{"compound": "MnHgSeTe", "space_group": "Cm, no. 8", "method": "HSE06", "unit-cell volume (16 atoms) [Å³]": 490.5}
{"compound": "Pt3In4 intermetallic", "space_group": "R-3m, no. 166", "method": "r2SCAN", "unit-cell volume (hexagonal axes, Z = 3) [Å³]": 442.7}
{"compound": "HfPtAg2 intermetallic", "space_group": "I4/mmm, no. 139", "method": "r2SCAN", "unit-cell volume (8 atoms) [Å³]": 138.4, "volume per atom [Å³]": 17.30}
{"compound": "KNa2BiO4 (potassium sodium bismuth oxide)", "space_group": "I-42m, no. 121", "method": "PBEsol", "unit-cell volume [Å³]": 272.0, "number of formula units Z": 2}
{"compound": "InSb-I", "method": "LDA", "unit-cell volume (8 atoms) [Å³]": 269.7, "volume per atom [Å³]": 33.71}
{"compound": "Ba7Ho2Ti7O24 (barium holmium titanium oxide)", "space_group": "R3, no. 146", "method": "r2SCAN", "unit-cell volume (hexagonal axes) [Å³]": 1596, "number of atoms in the cell": 120}
{"compound": "SnS(P2S6)", "space_group": "P1, no. 1", "method": "r²SCAN+rVV10", "unit-cell volume [Å³]": 1390, "number of formula units Z": 6, "volume per atom [Å³]": 23.16}
{"compound": "MgZnCd2S3Se", "space_group": "Cm, no. 8", "method": "vdW-DF-C09", "unit-cell volume [Å³]": 377.6, "number of formula units Z": 2}
{"compound": "TiMoGe", "space_group": "Pnma", "method": "OFR2", "unit-cell volume [Å³]": 187.1, "number of formula units Z": 4}
{"compound": "Ge2BiSbSe6", "space_group": "Cm, no. 8", "method": "PBEsol", "unit-cell volume (Z = 2) [Å³]": 478.1}
{"compound": "Mo2SSe2Te", "space_group": "C2/m, no. 12", "method": "PET-MAD-S 1.6+D3(BJ) (machine-learned potential)", "unit-cell volume (24 atoms) [Å³]": 510.1}
{"compound": "BaSrAu2Si4P6", "space_group": "Pm, no. 6", "method": "HISS", "unit-cell volume [Å³]": 320.2, "number of formula units Z": 1, "volume per atom [Å³]": 22.87}
{"compound": "Ba3Fe2O8 (barium iron oxide)", "space_group": "C2/m, no. 12", "method": "r2SCAN", "unit-cell volume [Å³]": 403.5, "number of atoms in the cell": 26}
{"compound": "Mn2UPuO8 (manganese uranium plutonium oxide)", "space_group": "Cmmm, no. 65", "method": "r²SCAN+U", "unit-cell volume (Z = 2) [Å³]": 303.1}
{"compound": "Sc2Se", "space_group": "I4/mmm", "method": "HISS", "unit-cell volume [Å³]": 230.8, "number of formula units Z": 4}
{"compound": "Al2PN", "space_group": "P4/mmm, no. 123", "method": "r2SCAN", "unit-cell volume [Å³]": 49.66, "number of formula units Z": 1}
{"compound": "Cu4ZnCdO8", "space_group": "F-43m", "method": "r2SCAN", "unit-cell volume (56 atoms) [Å³]": 602.8}
{"compound": "Al4As3P", "space_group": "P-43m, no. 215", "method": "GFN1-xTB (tight binding)", "unit-cell volume [Å³]": 172.3, "number of formula units Z": 1, "volume per atom [Å³]": 21.53}
{"compound": "MoSi2-type Hf2Cu", "method": "PBE", "unit-cell volume (Z = 2) [Å³]": 113.2, "volume per atom [Å³]": 18.87}
{"compound": "In2CdTe2 (indium cadmium telluride)", "space_group": "P21/m, no. 11", "method": "PBEsol", "unit-cell volume (Z = 2) [Å³]": 295.7}
{"compound": "Pt2Au intermetallic", "space_group": "P-3m1, no. 164", "method": "PBEsol", "unit-cell volume (Z = 1) [Å³]": 46.90}
{"compound": "C24H15BiF6O8S8", "space_group": "P-1, no. 2", "method": "r²SCAN+D3(BJ)", "unit-cell volume [Å³]": 699.0, "number of atoms in the cell": 62, "volume per atom [Å³]": 11.27}
{"compound": "HfZr5Si3 (hafnium zirconium silicide)", "space_group": "Amm2, no. 38", "method": "PBEsol", "unit-cell volume [Å³]": 344.2, "number of formula units Z": 2}
{"compound": "Sr6Ni5O15", "space_group": "R32", "method": "r²SCAN+U", "unit-cell volume (hexagonal axes, Z = 3) [Å³]": 966.4}